Computed values

r2SCAN+rVV10 run on WMoS₄ in Cmm2 finished: conventional cell volume = 220.6 Å³, number of formula units Z = 2
r2SCAN+rVV10 run on Y₄AuTe₃ in Cmmm finished: conventional cell volume = 455.4 Å³, number of atoms in the cell = 16
r2SCAN run on Sr₂RhZn in R3m finished: conventional cell volume (hexagonal axes) = 391.0 Å³, number of atoms in the cell = 12
r2SCAN run on Mg4MnB10 in P6/mmm finished: conventional cell volume = 138.5 Å³, number of formula units Z = 1, volume per atom = 9.230 Å³